| formula | space group | system | method | remark | result |
|---|---|---|---|---|---|
| YRu2RhB2 | Cmmm | - | MVS | - | electronic density of states near the Fermi level (within about 0.2 eV) 0.527 states/eV per atom |
| Cd2InN | P6_3/mmc | - | HSE | - | electronic density of states near the Fermi level (within about 0.2 eV) 0.333 states/eV per atom |
| Ga2Se2Te | R-3m | - | LDA | - | electronic density of states near the Fermi level (within about 0.2 eV) 0.296 states/eV per atom; shear modulus (VRH average) 18.76 GPa; Young's modulus (Voigt–Reuss–Hill average) 49.13 GPa; elastic tensor component C11 114.8 GPa; elastic tensor component C12 46.32 GPa; elastic tensor component C13 26.35 GPa |
| Al4Mn3 | Immm | - | GGA-PBEsol | - | electronic density of states near the Fermi level (within about 0.2 eV) 0.721 states/eV per atom; spin polarization near the Fermi level -38.22 %; largest single-site spin moment (m_max) 2.473 μ_B |
| BaNiO6RhSr | F-43m | - | AM05 | doubtful: the run may have ended in a false, metastable or unconverged electronic or spin state | electronic density of states near the Fermi level (within about 0.2 eV) 1.232 states/eV per atom; largest single-site spin moment (m_max) 0.003 μ_B |
| Ga4ScTa2 | I4/mmm | - | LDA | - | electronic density of states near the Fermi level (within about 0.2 eV) 0.400 states/eV per atom |
| MoO2Si | P3m1 | - | r2SCAN+rVV10 | - | electronic density of states near the Fermi level (within about 0.2 eV) 0.300 states/eV per atom; Fermi-surface average of v_F 5.878 10⁵ m/s |
| AlTi4 | Imma | (100) facet, 8.8 Å film | rev-vdW-DF2 | - | electronic density of states near the Fermi level (within about 0.2 eV) 1.658 states/eV per atom |
| CaCoIn2 | Cmcm | - | GGA-PBEsol | - | electronic density of states near the Fermi level (within about 0.2 eV) 0.797 states/eV per atom |
| ordered Sn0.5Ge2.5Pb2 | R3m | - | r²SCAN | - | electronic density of states near the Fermi level (within about 0.2 eV) 0.120 states/eV per atom |
| MnFe2Co3 | P4/mmm | -2.4% biaxial strain in the (110) plane | TM | - | electronic density of states near the Fermi level (within about 0.2 eV) 0.334 states/eV per atom; spin polarization near the Fermi level 29.56 %; largest single-site spin moment (m_max) 3.134 μ_B |
| As2CrCu3 | P-4m2 | - | HSE | - | electronic density of states near the Fermi level (within about 0.2 eV) 0.325 states/eV per atom; spin polarization near the Fermi level 42.56 %; largest single-site spin moment (m_max) 3.412 μ_B |